1. tetragonal InGaP2(100) [zincblende (110)] deposited on tetragonal AlGaAs2(100) [zincblende (110)]: r2SCAN+rVV10 with HSE06 band edges valence band discontinuity ΔEv (positive if higher in the film) -0.112 eV, conduction band discontinuity ΔEc (positive if higher in the film) -0.0816 eV
2. cubic BaO(100) deposited on cubic YN(100): r2SCAN+rVV10 with HSE06 band edges valence band discontinuity ΔEv (positive if higher in the film) -1.24 eV, conduction band discontinuity ΔEc (positive if higher in the film) 0.919 eV
3. orthorhombic Ba3P4(010) deposited on trigonal MgCl2(0001): r2SCAN+rVV10 with HSE06 band edges valence band discontinuity ΔEv (positive if higher in the film) 5.78 eV, conduction band discontinuity ΔEc (positive if higher in the film) -0.15 eV
4. P63/mmc BaAgP(10-10) on Fm-3m BaO(100): r2SCAN+rVV10 with HSE06 band edges valence band discontinuity ΔEv (positive if higher in the film) 2.07 eV, conduction band discontinuity ΔEc (positive if higher in the film) -0.42 eV
5. cubic CdS(110) deposited on cubic CdSe(110): r2SCAN+rVV10 valence band discontinuity ΔEv (positive if higher in the film) -0.52 eV
6. cubic Rb2O(100) deposited on cubic AlSb(110): r2SCAN+rVV10 with HSE06 band edges valence band discontinuity ΔEv (positive if higher in the film) 0.143 eV, conduction band discontinuity ΔEc (positive if higher in the film) 1.34 eV
7. cubic InAs(110) deposited on tetragonal AgAlTe2(110), lattice match 2: HSE06 (remark: this method missed its lab check) valence band discontinuity ΔEv (positive if higher in the film) 0.22 eV, conduction band discontinuity ΔEc (positive if higher in the film) -1.46 eV
8. cubic SrO(100) deposited on cubic Sr3BiN(100): r2SCAN+rVV10 with HSE06 band edges valence band discontinuity ΔEv (positive if higher in the film) -3.27 eV, conduction band discontinuity ΔEc (positive if higher in the film) 0.784 eV
9. cubic In2O3(110) deposited on cubic Dy2O3(110): r2SCAN+rVV10 with HSE06 band edges (remark: 4f levels left out) valence band discontinuity ΔEv (positive if higher in the film) 0.216 eV, conduction band discontinuity ΔEc (positive if higher in the film) -2.67 eV
10. hexagonal InN(10-10) deposited on trigonal Sm2O2S(0001): r2SCAN+rVV10 with HSE06 band edges (remark: 4f levels left out) valence band discontinuity ΔEv (positive if higher in the film) 0.726 eV, conduction band discontinuity ΔEc (positive if higher in the film) -2.52 eV
11. P42/nmc HfO2(101) on Pmc21 AlInN2(010) [wurtzite (10-10)], fit 2: r2SCAN+rVV10 with HSE06 band edges valence band discontinuity ΔEv (positive if higher in the film) -1.53 eV, conduction band discontinuity ΔEc (positive if higher in the film) 2.26 eV
12. rhombohedral Ca2AsI(0001) deposited on cubic AlSb(111)B: r2SCAN+rVV10 with HSE06 band edges valence band discontinuity ΔEv (positive if higher in the film) 0.25 eV, conduction band discontinuity ΔEc (positive if higher in the film) 0.80 eV
13. tetragonal CaHCl(001) deposited on tetragonal CaHBr(001): r2SCAN+rVV10 with HSE06 band edges valence band discontinuity ΔEv (positive if higher in the film) 0.573 eV, conduction band discontinuity ΔEc (positive if higher in the film) 0.341 eV
14. orthorhombic BaSi2O5(100) deposited on orthorhombic InS(010): r2SCAN+rVV10 with HSE06 band edges valence band discontinuity ΔEv (positive if higher in the film) 0.26 eV, conduction band discontinuity ΔEc (positive if higher in the film) 5.05 eV
15. tetragonal ThOS(001) deposited on tetragonal LaOCl(001): r2SCAN+rVV10 with HSE06 band edges valence band discontinuity ΔEv (positive if higher in the film) 1.36 eV, conduction band discontinuity ΔEc (positive if higher in the film) -2.40 eV
16. Pnma SrY2O4(001) on Pbam Ca2SnO4(101): r2SCAN+rVV10 with HSE06 band edges valence band discontinuity ΔEv (positive if higher in the film) 0.415 eV, conduction band discontinuity ΔEc (positive if higher in the film) 1.24 eV